Calculated properties

Formula, Space group, System, Functional, Remark, Result
In6N3PAs2, P31m, -, vdW-DF-C09, -, density of states within about 0.4 eV of the Fermi level 0.144 states/eV per atom
TaS3, P21/m, -, rVV10, doubtful, density of states within about 0.4 eV of the Fermi level 0.248 states/eV per atom
Ni5AuSn6, R-3, under an applied pressure of 8 GPa, r2SCAN meta-GGA, -, density of states within about 0.4 eV of the Fermi level 0.421 states/eV per atom
ZrMnZn3Hg, R3m, -, DFT (PBEsol), -, density of states within about 0.4 eV of the Fermi level 0.546 states/eV per atom; spin polarisation near the Fermi level -32.24 %; largest spin moment on one atom 2.646 μB
Hf4Si2AsPTe4, I-42m, -, r²SCAN+D3(BJ), -, density of states within about 0.4 eV of the Fermi level 0.219 states/eV per atom; highest zone-centre vibration of the computed cell 368.4 cm⁻¹; energy of mixing from Hf2SiAsTe2 and Hf2SiPTe2 in the P-4m2 structure 1.225 meV/atom
V5RuGa2, P-4m2, "Nb substituting for V (site 1 of 2), 1 in 20", DFT-LDA, -, density of states within about 0.4 eV of the Fermi level 1.063 states/eV per atom
ZrP, R3m, "neutral interstitial Zr, periodic cell with 28 atoms", HSE12s, -, density of states within about 0.4 eV of the Fermi level 0.271 states/eV per atom
HfTiNbTe6, Cm, -, optB88-vdW, -, density of states within about 0.4 eV of the Fermi level 0.556 states/eV per atom; energy of mixing from Hf2NbTe6 and Ti2NbTe6 in the C2/m structure 2.839 meV/atom
TaIr, Pmma, -, r2SCAN meta-GGA, -, density of states within about 0.4 eV of the Fermi level 0.733 states/eV per atom
Cs2PbCrCl6, I4/m, "Bi substituting for Pb, 1/4 substitution", optB88-vdW, -, density of states within about 0.4 eV of the Fermi level 0.176 states/eV per atom; spin polarisation near the Fermi level 98.31 %; net spin moment of the cell 17 μB; largest spin moment on one atom 3.706 μB
Ba4Ag2Ga, R-3m, "neutral Ba vacancy (5-fold site), 28-atom cell", HSE12, -, density of states within about 0.4 eV of the Fermi level 0.643 states/eV per atom
CrRhPt14, P4/mmm, "neutral vacancy on the Pt sublattice (site 3 of 5), periodic cell with 32 atoms", DFT (PBEsol), -, density of states within about 0.4 eV of the Fermi level 1.389 states/eV per atom; spin polarisation near the Fermi level 13.04 %; largest spin moment on one atom 2.549 μB
Nb6FeRh, Pm-3, "Ru substituting for Rh, 1/4 substitution", mBEEF, "doubtful: the average over energy may be far from the value at the Fermi level itself, and can even change the other way", density of states within about 0.4 eV of the Fermi level 0.774 states/eV per atom
Nb3ZrTi2N6, P4/mmm, -, r2SCAN meta-GGA, -, density of states within about 0.4 eV of the Fermi level 0.451 states/eV per atom
MgZr2N3, Pnma, "Sn substituting for Mg, 1 in 8", DFT (PBEsol), -, density of states within about 0.4 eV of the Fermi level 0.180 states/eV per atom
BaAg2BSe4, I-42m, -, r2SCAN meta-GGA, -, density of states within about 0.4 eV of the Fermi level 0.338 states/eV per atom
Ba2SrRuO6, I4/m, -, r2SCAN meta-GGA, not the ground state, density of states within about 0.4 eV of the Fermi level 0.340 states/eV per atom; spin polarisation near the Fermi level 97.85 %; largest spin moment on one atom 1.204 μB
Ge4Si7C, Pm, -, DFT (PBEsol), -, density of states within about 0.4 eV of the Fermi level 0.092 states/eV per atom
LiNbIrAl, P4/nmm, -, DFT (PBEsol), -, density of states within about 0.4 eV of the Fermi level 0.555 states/eV per atom; energy relative to the F-43m order 413.2 meV/atom